[r2SCAN] Ta2Pd [P4/nmm]: volume of the unit cell = 101.8 Å³, number of formula units Z = 2, volume per atom = 16.97 Å³
[r2SCAN] NaRh2(P2O7)2 [P-1]: volume of the unit cell (Z = 1) = 248.4 Å³
[PET-OMat-S (machine-learned potential)] Y6ScInN8 [P2/m]: volume of the unit cell = 225.8 Å³, number of formula units Z = 1, volume per atom = 14.11 Å³
[r2SCAN+rVV10] CuBi [Pmma]: volume of the unit cell (Z = 4) = 173.6 Å³
[r2SCAN] Mg2Pd3F15 [P-1]: volume of the unit cell = 486.8 Å³, number of atoms in the cell = 40, volume per atom = 12.17 Å³
[r2SCAN] Y3Cu4Si4 [Pmmn]: volume of the unit cell = 379.1 Å³, number of formula units Z = 2
[MACE-MPA-0 (machine-learned potential)] PbSi6C7 [R3m]: volume of the unit cell (hexagonal axes) = 487.7 Å³, number of atoms in the cell = 42, volume per atom = 11.61 Å³
[HSE06] Pb4GeTe5 [I4]: volume of the unit cell = 668.1 Å³, number of atoms in the cell = 20